{"formula": "lithium sodalite (Li4Al3Si3O12Cl)", "xc": "r2SCAN meta-GGA", "density of states effective mass for electrons [m0]": 0.51, "effective DOS Nc (T = 300 K) [cm⁻³]": 9.1e+18, "E_CB2 − E_CB1 [eV]": 1.76, "mh* [m0]": 36, "hole density-of-states effective mass [m0]": 29, "valence-band effective DOS at 300 K [cm⁻³]": 3.9e+21}